Formula & Space group & Case & Method & Remark & Result \\
\hline
cubic Sc2O3 & Ia-3 & N on O's site & hybrid DFT (HSE06) & shallow levels aren't counted & maximum stable defect charge q 4 e; lowest stable charge state -1 e \\
ordered Hf$_{0.5}$Zr$_{0.5}$O$_{2}$ & Pc & vacancy–F complex ($\mathrm{V_{Zr}}$–$\mathrm{F_{O}}$), alloy with ordered site occupancy & hybrid DFT (HSE06) & F_O–v_Zr(+1) can rearrange into a lower defect; the host may rearrange around F_O–v_Zr(+1); F_O–v_Zr can rearrange into a lower defect; shallow levels aren't counted & maximum stable defect charge q 1 e \\